DFT results

Calculations on NaCl-type ZrB with PET-OMAD-S (machine-learned potential) (remark: without LO-TO splitting) yield a highest phonon wavenumber at q = 0 (without LO–TO splitting) of 451 cm-1.
With MEAM (force field), we obtain for PtCu$_{3}$ [Pm-3m] (uniaxially strained by +2.4% along [001], zero transverse strain) (remark: without LO-TO splitting) a highest phonon wavenumber at q = 0 (without LO–TO splitting) of 190 cm-1.